Computed values

calcium yttrium sulfide CaY$_2$S$_4$ (space group Pnma), (001) surface, S-terminated, with Y beneath, from the bulk band edges
functional: HSE06
valence band maximum below the vacuum level: 6.31 eV

lead chromium oxide Pb$_2$CrO$_5$ (space group C2/m), (110) surface, treated as non-magnetic
functional: r²SCAN
valence band maximum below the vacuum level: 5.80 eV

magnesium bismuth antimonide Mg$_3$BiSb (space group P3m1), (01$\bar{1}$1) surface, Bi-terminated, with Mg beneath, from the bulk band edges
functional: r2SCAN+rVV10
valence band maximum below the vacuum level: 4.75 eV

ordered Mg$_{0.2}$Zn$_{0.8}$O (10$\bar{1}$0) (space group P3m1), Mg$_2$Zn$_3$O$_5$-terminated, with Zn$_5$O$_5$ beneath, from the bulk band edges
functional: HSE06
valence band maximum below the vacuum level: 6.44 eV

CuCrP$_2$Se$_6$ (001) (space group C2), terminated by 3 Se, with P beneath, from the bulk band edges
functional: HSE06
valence band maximum below the vacuum level: 5.61 eV

titanium nickel antimonide Ti$_3$Ni$_4$Sb$_4$ (space group I$\bar{4}$2m), (001) surface, terminated by a half-occupied layer of Ni, with TiSb$_2$ beneath, from the bulk band edges
functional: HSE06
valence band maximum below the vacuum level: 4.80 eV

Ni2SiO4 (space group Fd-3m), (100) surface
functional: r2SCAN+U+rVV10
valence band maximum below the vacuum level: 6.83 eV

zinc-blende GaAs (110) (space group F$\bar{4}$3m)
functional: r2SCAN+rVV10
valence band maximum below the vacuum level: 5.16 eV
experiment: surface ionisation energy = 5.4 eV (single crystal, (110) face, cleaved surface, photoelectric yield spectra)

TiSi$_2$N$_4$ (0001) (space group P$\bar{3}$m1)
functional: r2SCAN+rVV10
valence band maximum below the vacuum level: 6.22 eV

bismuth niobium oxide BiNbO$_4$ (space group P$\bar{1}$), (011) surface, O-terminated, with O, O and Nb beneath, from the bulk band edges
functional: HSE06
valence band maximum below the vacuum level: 8.42 eV

zinc platinum oxide ZnPt$_3$O$_6$ (space group Cmmm), (001) surface, terminated by a half-occupied layer of Pt$_2$O$_2$, with ZnPtO$_4$ beneath, from the bulk band edges
functional: r²SCAN
valence band maximum below the vacuum level: 6.17 eV

zinc beryllium oxide Zn$_2$BeO$_3$ (space group Imm2), (010) surface, Zn-terminated, with O beneath, from the bulk band edges
functional: r²SCAN
valence band maximum below the vacuum level: 6.06 eV

Sr$_8$N$_4$S (311) (space group F$\bar{4}$3m), terminated by a half-occupied layer of Sr, with Sr and Sr beneath, from the bulk band edges
functional: r2SCAN+rVV10
valence band maximum below the vacuum level: 2.36 eV

wolframite-type GaTaO4 (space group P2/c), (001) surface, 5.0 Å film
functional: LDA
valence band maximum below the vacuum level: 7.13 eV

post-perovskite MgGeO3 (space group Cmcm), (001) surface, ending in MgO over O, from the bulk band edges
functional: r²SCAN
valence band maximum below the vacuum level: 6.79 eV

W2Se3S (space group P-6m2), (0001) surface, ending in Se over W, Se, Se, W, Se and Se, from the bulk band edges
functional: r2SCAN+rVV10
valence band maximum below the vacuum level: 5.09 eV

SrBi2B4O10 (space group P-1), (01-1) surface, ending in O over O and Bi, from the bulk band edges
functional: r²SCAN
valence band maximum below the vacuum level: 6.61 eV

tetradymite-type Sb$_2$Te$_2$Se (01$\bar{1}$11), Te-terminated, with Sb beneath, from the bulk band edges
functional: HSE06
valence band maximum below the vacuum level: 4.62 eV

UO$_2$(SeO$_3$) (space group P2$_1$/m), (100) surface
functional: r2SCAN+D4
valence band maximum below the vacuum level: 7.33 eV

rubidium lead oxide Rb$_2$PbO$_3$ (space group Pnma), (110) surface, 7.9 Å slab
functional: GGA-PBEsol
valence band maximum below the vacuum level: 4.32 eV

RbMg(CO3)F (space group P-62m), (0001) surface, ending in RbF over MgCO3, from the bulk band edges
functional: r²SCAN
valence band maximum below the vacuum level: 4.76 eV

LaV(PO$_4$)$_2$ (100) (space group C2), O-terminated, with O beneath, from the bulk band edges
functional: HSE06
valence band maximum below the vacuum level: 8.42 eV

Ba(NO$_3$)Cl (100) (space group Pnma), Ba-terminated, with O beneath, from the bulk band edges
functional: HSE06
valence band maximum below the vacuum level: 8.41 eV

Al2SbBi (space group I-42d), (110) surface, 13.3 Å film
functional: GGA-PBEsol
valence band maximum below the vacuum level: 4.57 eV

CaFe$_2$Si$_4$O$_{12}$ (11$\bar{1}$) (space group C2), terminated by 0.5 Ca (out of CaO), with O beneath, from the bulk band edges
functional: r2SCAN+U
valence band maximum below the vacuum level: 7.02 eV

beta-Li3TaO4 (space group C2/c), (010) surface, ending in Li3O3 over TaO, from the bulk band edges
functional: HSE06
valence band maximum below the vacuum level: 7.29 eV

CuNbO3 (space group C2/m), (110) surface
functional: r2SCAN+U
valence band maximum below the vacuum level: 6.85 eV

orthorhombic Y$_2$W$_3$O$_{12}$ (010)
functional: r²SCAN
valence band maximum below the vacuum level: 8.17 eV

Na$_2$Pr$_4$O$_2$Cl$_9$ (10$\bar{1}$) (space group P2$_1$/m), terminated by 2 Cl, with Cl beneath, from the bulk band edges
functional: r²SCAN
remark: 4f levels left out
valence band maximum below the vacuum level: 3.86 eV

strontium aluminum oxide Sr$_2$Al$_6$O$_{11}$ (space group Pnnm), (001) surface, terminated by AlO$_2$ (out of AlO$_4$), with Sr$_4$Al$_2$O$_6$ beneath, from the bulk band edges
functional: r²SCAN
valence band maximum below the vacuum level: 5.95 eV

ordered AgGaTe$_{1.5}$Se$_{0.5}$ (11$\bar{1}$) (space group C2), GaTe-terminated, with AgTe beneath, from the bulk band edges
functional: HSE06
valence band maximum below the vacuum level: 5.53 eV

Cd2ZnSe3 (space group P31m), (10-10) surface, 6.3 Å film
functional: HISS
valence band maximum below the vacuum level: 6.82 eV